Ba$_{7}$Zr(BO$_{3}$)$_{6}$ [#148] / r2SCAN / largest phonon frequency in the Brillouin zone 1350 1/cm / maximum ω$_{LO}$(Γ) 1350 1/cm / mean vibrational frequency 442 1/cm / first-moment Debye temperature 847 K / largest phonon band gap 185 1/cm / ZPE 82.2 meV atom⁻¹